DFT results

The Cl_{S} defect in Ca(SCN)2 (C2/c) was studied in hybrid DFT (HSE06), where its charge-state transition level (-/+) referenced to the VBM equals 1.59 eV and its charge-state transition level (-/+) under the CBM equals 3.01 eV.

Within DFT (r2SCAN), Hf on Y's site next to a vacancy of Y in cubic Y2O3 (Ia-3) (remark: the host may rearrange around Hf_Y–v_Y(+1)) is found to have a charge-state transition level (2-/+) referenced to the VBM of 0.74 eV.

The V_{Ga} defect in β-Ga2O3 (C2/m) was studied in DFT (r2SCAN) (remark: the host may rearrange around v_Ga(-2); v_Ga can rearrange into a lower defect), where its charge-state transition level (2-/-) referenced to the VBM equals 1.30 eV and its charge-state transition level (3-/2-) referenced to the VBM equals 1.25 eV.

Within r²SCAN+rVV10 with HSE06 band edges, Se vacancy in Rb2AgAs3Se6 (P21/c) (site 4e at 0.25 0.58 0.96) (remark: further charges may be stable) is found to have a charge-state transition level (0/2+) referenced to the VBM of 0.24 eV and a charge-state transition level (0/2+) under the CBM of 1.90 eV.

Within hybrid DFT (HSE06), the C_{O}–V_{O} complex in monoclinic ZrO2 (remark: C_O–v_O(+8) is lower with its parts further apart; the host may rearrange around C_O–v_O(+8); C_O–v_O(+8) may not be converged; C_O–v_O(+6) may not be converged) is found to have a charge-state transition level (6+/8+) referenced to the VBM of 1.48 eV and a charge-state transition level (6+/8+) under the CBM of 3.73 eV.

The N_{O} defect in Ag2CdO4 (I41/a) was studied in r²SCAN with HSE06 band edges, where its charge-state transition level (-/0) referenced to the VBM equals 2.04 eV and its charge-state transition level (-/0) under the CBM equals 0.11 eV.

N vacancy in Li4Ca2MgSi2N6 (C2/m) (site 8j at 0.18 0.14 0.25) was studied in DD-RSH-CAM (remark: further charges may be stable), where its charge-state transition level (2+/3+) referenced to the VBM equals 0.99 eV, its charge-state transition level (2+/3+) under the CBM equals 4.55 eV, its charge-state transition level (+/2+) referenced to the VBM equals 1.50 eV, its charge-state transition level (+/2+) under the CBM equals 4.04 eV, its charge-state transition level (0/+) referenced to the VBM equals 4.28 eV and its charge-state transition level (0/+) under the CBM equals 1.27 eV.

Within hybrid DFT (HSE06), the N_{Se} defect in Zn5TeSe4 (I-4m2) (site 4f at 0 0.5 0.05) is found to have a charge-state transition level (-/0) referenced to the VBM of 0.09 eV and a charge-state transition level (-/0) under the CBM of 1.98 eV.

The Al_{Ge} defect in monoclinic Cu2GeS3 was studied in r²SCAN with HSE06 band edges, where its charge-state transition level (-/0) referenced to the VBM equals 0.06 eV and its charge-state transition level (-/0) under the CBM equals 1.14 eV.

Within hybrid DFT (HSE06), the Al_{Si} defect in K2Ca6Si4O15 (P2/c) (site 4g at 0.22 0.21 0.24) is found to have a charge-state transition level (0/+) referenced to the VBM of 0.25 eV, a charge-state transition level (0/+) under the CBM of 6.40 eV, a charge-state transition level (-/0) referenced to the VBM of 1.12 eV and a charge-state transition level (-/0) under the CBM of 5.54 eV.

Within hybrid DFT (HSE06), the H_{i} defect in CuC2N3 (Cmcm) is found to have a charge-state transition level (0/+) referenced to the VBM of 1.28 eV, a charge-state transition level (0/+) under the CBM of 2.12 eV, a charge-state transition level (-/0) referenced to the VBM of 1.80 eV and a charge-state transition level (-/0) under the CBM of 1.60 eV.

Within DD-RSH-CAM, Li on Ca's site in Ca2TiO4 (Pnma) (site 4a at 0 0 0) (remark: further charges may be stable) is found to have a charge-state transition level (-/0) referenced to the VBM of 2.47 eV and a charge-state transition level (-/0) under the CBM of 5.18 eV.

Sn on Sb's site in cubic K3Sb (Fm-3m) was studied in r²SCAN+rVV10 with HSE06 band edges, where its charge-state transition level (0/+) referenced to the VBM equals 0.55 eV, its charge-state transition level (0/+) under the CBM equals 0.92 eV, its charge-state transition level (-/0) referenced to the VBM equals 1.18 eV and its charge-state transition level (-/0) under the CBM equals 0.29 eV.

Within DD-RSH-CAM, the O_{i} defect in AgAsTeO6 (P-31c) (remark: further charges may be stable) is found to have a charge-state transition level (2-/0) referenced to the VBM of 3.78 eV and a charge-state transition level (2-/0) under the CBM of 0.03 eV.

Within hybrid DFT (HSE06), the Cl_{i} defect in hexagonal La2O3 is found to have a charge-state transition level (-/0) referenced to the VBM of 2.28 eV and a charge-state transition level (-/0) under the CBM of 3.00 eV.

Within hybrid DFT (HSE06), the F_{i} defect in c-In2O3 (remark: F_i can rearrange into a lower defect) is found to have a charge-state transition level (-/0) referenced to the VBM of 0.99 eV and a charge-state transition level (-/0) under the CBM of 1.61 eV.